First-principles data

Al3GaNb2 (space group No. 166), at 6 GPa by MACE-MPA-0 (machine-learned potential) → frequency of the lowest Γ-point optical mode (negative values denote imaginary frequencies) 77.98 cm-1
SrPtO3 (space group Imma), +2% biaxial strain in the (100) plane, other dimensions held by HSE06 → frequency of the lowest Γ-point optical mode (negative values denote imaginary frequencies) 107.1 cm-1
Sn2PbSi5 (space group P-42m), -0.75% uniaxial strain along [001] by GFN1-xTB (tight binding) → frequency of the lowest Γ-point optical mode (negative values denote imaginary frequencies) 26.94 cm-1
Hg3MgS4 (space group No. 156), +6.75% shear strain between [1-100] and [0001] by PBEsol → frequency of the lowest Γ-point optical mode (negative values denote imaginary frequencies) 22.02 cm-1
Ni8Co (space group No. 139) by r²SCAN → frequency of the lowest Γ-point optical mode (negative values denote imaginary frequencies) 188.1 cm-1
Pb3SnO6 (space group R-3), at 1.5 GPa by r²SCAN → frequency of the lowest Γ-point optical mode (negative values denote imaginary frequencies) 61.35 cm-1
SnZnAgRu (space group No. 216) by PBEsol (remark: doubtful: differences from other cells or methods may come from unequal k-meshes, smearings or other settings) → frequency of the lowest Γ-point optical mode (negative values denote imaginary frequencies) 113.8 cm-1
ZnNaRb2F6 (space group No. 225) by PBEsol → frequency of the lowest Γ-point optical mode (negative values denote imaginary frequencies) 80.82 cm-1
L12 SnNi3 (space group No. 221), +1.5% biaxial strain in the (001) plane by HSE12 → frequency of the lowest Γ-point optical mode (negative values denote imaginary frequencies) 133.9 cm-1
Ti2NbSn (space group Cmcm) by PBEsol → frequency of the lowest Γ-point optical mode (negative values denote imaginary frequencies) 94.96 cm-1, electron-phonon coupling constant λ 0.512, mean free path le of conduction electrons at room temperature 2.388 nm
2H-VSe2 by BEEF-vdW → frequency of the lowest Γ-point optical mode (negative values denote imaginary frequencies) 19.81 cm-1
TlLiNaSb (space group No. 160) by AM05 (remark: doubtful: it relaxed to a cell whose proportions differ from the given one's by over 8%) → frequency of the lowest Γ-point optical mode (negative values denote imaginary frequencies) 77.87 cm-1
Zn2RuY3 (space group No. 123) by PBEsol → frequency of the lowest Γ-point optical mode (negative values denote imaginary frequencies) 74.34 cm-1, e-ph resistivity at room temperature (I ∥ ab) 33.18 μΩ-cm, ρph(300 K) along c 42.27 μΩ-cm, electron-phonon coupling constant λ 0.578, mean free path le of conduction electrons at room temperature 3.861 nm
ZnHg2MgTe4 (space group No. 25) by PET-OMAD-S (machine-learned potential) → frequency of the lowest Γ-point optical mode (negative values denote imaginary frequencies) 20.60 cm-1
InVO2 (space group R-3m), +3% shear strain between [0001] and [1-100] by r²SCAN → frequency of the lowest Γ-point optical mode (negative values denote imaginary frequencies) 61.03 cm-1
BSbO4 (space group No. 216) by MACE-MPA-0 (machine-learned potential) → frequency of the lowest Γ-point optical mode (negative values denote imaginary frequencies) -221.2 cm-1